First-principles data

Within HSE06, Rb2SeBr4 (I4/mmm) is found to have an a-axis lattice constant of 7.779 Å and a lattice parameter c of 9.238 Å.

Within r2SCAN, Ag2Au3 (I4/mmm) is found to have a L* value of 93, an a* coordinate in CIELAB color space of -3, a CIELAB b* of 40 and a C*_ab of 41.

Pd3Ga7 (Im-3m) was studied in r2SCAN, where its (1/ρ)(dρ/dT) at room temperature equals 0.35 % per K, its volume resistivity at 77 K equals 3.5 micro-ohm cm, its ρ_wire (8 nm, 300 K, best of three axes) equals 42 micro-ohm cm, its current-weighted electron mean free path at room temperature equals 11 nm, its Drude relaxation time at room temperature equals 10 fs and its electronic thermal conductivity from the Wiedemann–Franz law at room temperature equals 42 W/m-K.

a (110)-oriented YWN3 surface (C2/c) (outermost layer half a layer of N, subsurface Y) was studied in r2SCAN, where its change in distance of the outermost N atoms from the slab midplane on relaxation equals -0.12 Å.

Within PET-OMat-S (machine-learned potential), Ni2SSe (Cmmm) is found to have an energy relative to the P-4m2 ordering of 29.80 meV/atom.

Cr4O5F2 (P-1) was studied in r²SCAN+U+rVV10, where its elastic shear modulus equals 72 GPa and its E-modulus equals 185 GPa.

Sc2Bi (P4/nmm) was studied in r2SCAN, where its bare conduction-electron plasma energy E_p equals 2.82 eV, its minimum Drude plasma frequency over polarization directions equals 1.63 eV, its lowest plasmon excitation energy equals 14.19 eV, its α_s (opaque sample) equals 55 %, its luminous transmittance of a 10 nm thick film equals 39 % and its width of the energy range where the principal components of Re ε differ in sign equals 0.00 eV.

Within HSE06, RbSb2Se4 (P-1) is found to have a computed direct band gap of 2.02 eV and a computed E_gap with SO coupling of 1.58 eV.

Within PBEsol, LaYPd2 (Fm-3m) is found to have a θ_D from elastic constants of 197.3 K.

Within r²SCAN+rVV10 with HSE06 band edges, a missing Br atom in Hg2PBrCl (C2/m) (in equilibrium with the phases into which the crystal would decompose) is found to have a defect formation energy ΔH_D,q (q = +1, E_F = E_V) of -1.05 eV and a defect formation energy ΔH_D,q (q = -1, E_F = E_V) of 2.49 eV.

amorphous 73.8In2O3·13.1Ga2O3·13.1WO3 was studied in r²SCAN+rVV10 (remark: a learned potential made the glass), where its mass density equals 6.743 g/cm3, its E-modulus equals 109.392 GPa, its cation coordination number (mean) equals 5.561, its average bond length d_avg equals 2.112 Å and its formation energy per atom (E_form) equals -1.865 eV atom⁻¹.

Y2W2O9 (P21/c) was studied in r2SCAN, where its convex hull distance ΔE_hull equals 14 meV/atom, its atomisation energy per atom equals 6.84 eV atom⁻¹, its ρ equals 7.27 g/cm3 and its DFT+SOC formation energy equals -3.001 eV atom⁻¹.

Within vdW-DF2, ZnTlAlSeTe3 (P1) is found to have a V/N of 35 Å³/atom.

Cd5(BO3)3Cl (Cm) was studied in r2SCAN (remark: signs depend on the cell's orientation), where its Pockels tensor component r51 equals -0.54 pm/V, its Pockels tensor component r21 equals -0.52 pm/V, its Pockels tensor component r42 equals -0.45 pm/V and its Pockels tensor component r53 equals -0.15 pm/V.

KAlAs2O7 (P-1) was studied in r2SCAN, where its V_zz(Al) equals 0.78 ×10²¹ V/m², its η_Q(Al) equals 0.21, its Al NQCC (absolute value) equals 2.75 MHz and its highest ν_NQR(Al) equals 0.818 MHz.

YIn2 (Cmmm) was studied in r2SCAN, where its 11 component of the elastic stiffness tensor in Voigt notation equals 106 GPa, its 12 component of the elastic stiffness tensor in Voigt notation equals 37.4 GPa, its 13 component of the elastic stiffness tensor in Voigt notation equals 38.7 GPa, its 22 component of the elastic stiffness tensor in Voigt notation equals 98.1 GPa, its 23 component of the elastic stiffness tensor in Voigt notation equals 41.3 GPa and its 33 component of the elastic stiffness tensor in Voigt notation equals 103 GPa.

Within r2SCAN, NdCu4Al8 (I4/mmm) is found to have an elastic shear modulus of 73 GPa and an E-modulus of 181 GPa.

Mn13Si3 (P4mm) was studied in PBEsol+DMFT at 600 K with a fixed double counting, where its magnetic-ion contribution to the states at the poorer edge of the DMFT gap (0 if there is no gap or a wide band sets it) equals 0.00 % and its site-averaged persistent magnetic moment μ_Mn in DMFT equals 2.18 μ_B.

Within r2SCAN, Dy2FeC4 (Ibam) (remark: metallic, and in good metals electrons carry most of the heat) is found to have a bulk/shear modulus ratio of 2.20, a longitudinal sound velocity v_L of 5.60 km/s, a shear-wave speed c_s of 2.98 km/s, a Debye-averaged speed of sound of 3.33 km/s, a Debye temperature T_D of 424 K and a κ_L,min of 1.2 W/m-K.

Within r2SCAN, Sr3GaIrO7 (Cm) is found to have a spontaneous magnetization of 0.15 T and a spin polarization of the density of states at the Fermi level of -95 %.

K4La6OsI14 (P4/mnc) was studied in r²SCAN+rVV10, where its formation energy from the elements equals -1.6 eV atom⁻¹.

Within r²SCAN+rVV10, Li2Tl2GeTe4 (Fmm2) is found to have a n(Te 5s) per atom summed over filled states of 1.8, a DOS-weighted average of E − E_VBM over occupied Te 5s states of -10.50 eV, a n(Te 5p) per atom summed over filled states of 4.5 and a DOS-weighted average of E − E_VBM over occupied Te 5p states of -1.85 eV.

Within r2SCAN, BaCaLa2Pt (P4/mmm) is found to have a d_NN(La–Pt) of 2.89 Å, a d_NN(Ca–Pt) of 2.99 Å and a d_NN(Ba–Ca) of 4.08 Å.

Within RPA@r²SCAN, PdTiNi2Ge2 (P-6m2) is found to have a formation energy from the elements of -0.2 eV atom⁻¹.